## monoclinic Al$_3$Te$_2$Se$_2$ in C2/m, monoclinic
WC results
unit cell volume (Z = 2): 329.0 Å³

## rhombohedral In$_4$Cu$_2$Ni in R$\bar{3}$m, rhombohedral
hybrid DFT (HSE06) results
unit cell volume (hexagonal axes, 21 atoms): 411.5 Å³
volume per atom: 19.60 Å³

## 14H-carborundum
GFN1-xTB (tight binding) results
unit cell volume: 316.0 Å³
number of atoms in the cell: 28

## TiSe2 in P63/mmc
rVV10 results
unit cell volume: 137.5 Å³
number of formula units Z: 2
volume per atom: 22.92 Å³

## monoclinic ordered AuIn$_{0.5}$Al$_{0.5}$SSe in C2, monoclinic
DFT-PBEsol results
unit cell volume: 380.5 Å³
number of atoms in the cell: 16

## cubic Rb$_6$OTe$_2$ in Fm$\bar{3}$m, cubic
MACE-MPA-0 (machine-learned potential) results
unit cell volume: 1426 Å³
number of formula units Z: 4
volume per atom: 39.60 Å³

## tetragonal Al$_2$MgPo$_4$ in I$\bar{4}$, tetragonal
r2SCAN+rVV10 results
unit cell volume: 488.5 Å³
number of atoms in the cell: 14
volume per atom: 34.89 Å³

## Pb8S3Se5 in P2/m
DFT (LDA) results
unit cell volume: 435.1 Å³
number of atoms in the cell: 16

## tetragonal BiSbV$_2$O$_8$ in I$\bar{4}$, tetragonal
DFT (r2SCAN) results
unit cell volume (Z = 2): 296.7 Å³

## tetragonal Ir$_4$RuY$_5$ in P4/mmm, tetragonal
DFT (r2SCAN) results
unit cell volume: 198.2 Å³
number of atoms in the cell: 10
volume per atom: 19.82 Å³

## Li3MnScO3F2 in P3m1
r2SCAN+U results
unit cell volume: 100.6 Å³
number of atoms in the cell: 10
volume per atom: 10.06 Å³

## monoclinic Si$_2$SeO$_3$ in C2, monoclinic
TM results
unit cell volume (12 atoms): 202.4 Å³

## monoclinic Ir$_2$Cd$_2$RbKCl$_{12}$ in C2, monoclinic
PET-OMat-S (machine-learned potential) results
unit cell volume: 1085 Å³
number of formula units Z: 2

## orthorhombic ZnMgO$_2$ in Pmn2$_1$, orthorhombic
DFT-PBEsol results
unit cell volume: 98.77 Å³
number of formula units Z: 2

## trigonal BiPbAs in P3m1, trigonal
r2SCAN+rVV10 results
unit cell volume: 270.7 Å³
number of atoms in the cell: 9

## tetragonal Ir$_2$Mg$_2$P in P4/mbm, tetragonal
DFT-PBEsol results
unit cell volume (Z = 2): 159.1 Å³
volume per atom: 15.91 Å³